According to r²SCAN + spin-orbit coupling, HoTe₃ (holmium tritelluride) (space group #63) (remark: The undoped crystal's own electrons and holes change the coefficient by 10 μV/K or more up to 10²¹ per cm³ at 300 K, up to 10²¹ at 600 K and up to 10²¹ at 900 K, and the second set's often at heavier doping and lower temperature too. Those values, of which some even have their sign reversed, hang on the overlap, and on giving electrons and holes the same relaxation time. r2SCAN can close a real gap) has a undoped conductivity over relaxation time (300 K) of 710 ×10¹⁸ per Ω m s, a undoped conductivity over relaxation time (600 K) of 710 ×10¹⁸ per Ω m s and a undoped conductivity over relaxation time (900 K) of 710 ×10¹⁸ per Ω m s.